DFT (PBEsol) run on B4N3P [P3m1] finished: unit cell volume = 57.03 Å³, number of formula units Z = 1, volume per atom = 7.128 Å³
DFT (PBEsol) run on MgCdZnTe3 [Cm] finished: unit cell volume = 381.1 Å³, number of atoms in the cell = 12
HISS run on NRhTi2 [R-3m] finished: unit cell volume (hexagonal axes) = 144.4 Å³, number of atoms in the cell = 12, volume per atom = 12.03 Å³
r2SCAN+rVV10 run on AlAsO4Sn [P2_1] finished: unit cell volume (28 atoms) = 410.8 Å³
r2SCAN meta-GGA run on TiWO4 [C2/m] finished: volume of the unit cell (Z = 4) = 256.8 Å³, volume per atom = 10.70 Å³
r2SCAN meta-GGA run on C2W3 [Pnma] finished: conventional cell volume (20 atoms) = 227.0 Å³, volume per atom = 11.35 Å³
DFT (PBEsol) run on BaCaBiF [P4/nmm] finished: unit cell volume = 235.6 Å³, number of atoms in the cell = 8
HSE06 hybrid DFT run on anduoite (As2Ru) finished: unit cell volume (Z = 2) = 99.12 Å³